According to DFT (r2SCAN), Al4NP2As in R3m, No. 160 has a unit-cell volume (hexagonal axes) of 440.2 Å³, a number of atoms in the cell of 24 and a volume per atom of 18.34 Å³.
At the DFT (PBEsol) level, MoRu in Pmma, No. 51 shows a unit cell volume (4 atoms) of 57.33 Å³.